First-principles data

Crystal	Symmetry	Case	experimental value	Functional	Remark	Result
orthorhombic YHf2Sn	Cmcm, no. 63	-	-	r²SCAN	-	mean Y Bader volume 18.2 Å³; mean Hf Bader volume 20.9 Å³; mean Sn Bader volume 39.7 Å³
VSe2H	-	sheet, two layers, turned 180°, Se over Se	-	rVV10	-	computed E_g 1.18 eV
orthorhombic Cu2NiO3	Pmmn, no. 59	-	-	r2SCAN+U	-	vibrational free energy at 50 K 58 meV atom⁻¹; vibrational free energy at 100 K 57 meV atom⁻¹; vibrational free energy at 200 K 47 meV atom⁻¹; vibrational free energy at 298 K 30 meV atom⁻¹; vibrational free energy at 600 K -62 meV atom⁻¹; vibrational free energy at 1000 K -240 meV atom⁻¹
Mg6PtAu5	Immm	-	-	r²SCAN	-	CIE 1976 lightness 94; redness (a*) -1; CIELAB b* (+ yellow, − blue) 2; chroma C* 2
La2Rh3Au	R-3m	-	-	HSE	-	density of states N(E) averaged over approximately E_F ± 0.2 eV 0.561 states/eV per atom
monoclinic Sr5CaS6	C2/m, no. 12	absolute temperature 600 K	-	r2SCAN+rVV10	-	median mean free path (MFP) of heat-conducting phonons 33 nm; median phonon group velocity (heat-carrying modes) 2.8 km s⁻¹; median phonon lifetime (heat-carrying modes) 11 ps
orthorhombic Ta6Nb5Rh	Immm, no. 71	-	-	r²SCAN	-	elastic stiffness C11 262 GPa; elastic stiffness C12 149 GPa; elastic stiffness C13 180 GPa; elastic stiffness C22 294 GPa; elastic stiffness C23 153 GPa; elastic stiffness C33 275 GPa
tetragonal La8ZnBi5	I-4, no. 82	-	-	r2SCAN+rVV10	-	ΔE_f -0.96 eV per atom
laurionite (lead chloride hydroxide)	-	-	density 6.212 g/cm³ (laurionite, X-ray cell), formation enthalpy -110.1 kcal/mol (laurionite)	r²SCAN	-	distance to the convex hull 0.0 meV atom⁻¹; energy of cohesion 3.61 eV per atom; density ρ 6.12 g/cc; ΔH_f (incl. SOC) -1.209 eV per atom
hexagonal TiCoSi	P-62m, no. 189	Mn on the Ti site, 1/9 substitution	-	HSE	doubtful: it includes the strain energy of another functional's geometry	substitution energy -0.06 eV
C2/c GdNbO4(010) on Pnma Sr2Sn(100)	-	-	-	r2SCAN+rVV10	-	work of separation 0.901 J/m2; minimum distance across the interface d_min 2.45 Å; interface dipole Δ 0.974 eV
luzonite Ga3AlAs4	P-43m	electrons	-	r2SCAN + SOC	-	thermopower at 900 K for a doping level of 1e+18 cm⁻³ -521 uV/K; thermopower at 900 K for a doping level of 1e+19 cm⁻³ -335 uV/K; thermopower at 900 K for a doping level of 1e+20 cm⁻³ -184 uV/K
tetragonal CsThRu4Si2P2	P4/mmm, no. 123	-	-	r2SCAN+rVV10	-	magnetization M 0.00 Bohr magnetons per atom
orthorhombic PrPtAl	Pnma, no. 62	-	-	r²SCAN	-	intensity reflection coefficient at 450 nm 48 %; intensity reflection coefficient at 550 nm 52 %; intensity reflection coefficient at 633 nm 56 %; intensity reflection coefficient at 650 nm 57 %
alpha-praseodymium metaborate	-	-	-	r²SCAN	-	α_e 4.56; electron-polaron binding energy E_b 362 meV; valence-band Fröhlich constant 4.78; hole-polaron binding energy E_b 370 meV; average LO phonon energy 73 meV
hexagonal Zr6IrBi2	P-62m, no. 189	-	-	r²SCAN	-	interband ε_2 at 3 eV 13; interband ε_2 at 5 eV 11
Be4TeSe3	P3m1	interstitial H	-	a hydrogen-like model (on r2SCAN+rVV10's band mass)	a hydrogen-like estimate	acceptor energy level E_A measured from the top of the valence band 0.13 eV; distance of the deepest charge transition level from the closer band edge 0.13 eV
trigonal NaAgMnTe2	P3m1, no. 156	-	-	r2SCAN+rVV10	-	computed smallest direct band-gap energy E_g,dir 1.33 eV; computed band gap with SOC 1.01 eV
hexagonal Nb2VCo3	P6_3/mmc, no. 194	-	-	r²SCAN	-	C_abs/V of a small sphere in water (400–700 nm) 9.2 μm²/μm³; C_abs/V of a small sphere in water (700–1350 nm) 3.2 μm²/μm³
tetragonal Ru4Pt3	I4/mmm, no. 139	-	-	r²SCAN	-	ΔE_f -0.03 eV per atom
monoclinic Ba2In3Ga	Cm, no. 8	-	-	r²SCAN	-	ω_p 2.17 eV; rms band velocity at the Fermi level 5.41 ×10⁵ m/s; ρ_0 × λ 59.6 ×10⁻¹⁶ Ω m²; minimum plasma frequency 1.74 eV; maximum plasma frequency 2.64 eV; best-axis ρλ 42.1 ×10⁻¹⁶ Ω m²
hexagonal HfRh6SiP3	P-6, no. 174	-	-	r²SCAN	-	CIE 1976 lightness 77; redness (a*) -2; CIELAB b* (+ yellow, − blue) 4; chroma C* 5
cubic nickel diselenide	-	-	formation enthalpy -108.78 kJ/mol	revPBE	-	ΔE_f -0.14 eV per atom
tetragonal Zr2Ti2GeSi	P4mm, no. 99	+2% (001) biaxial strain	-	r²SCAN	-	lowest zone-center optical phonon frequency (negative if imaginary) 125.5 cm^-1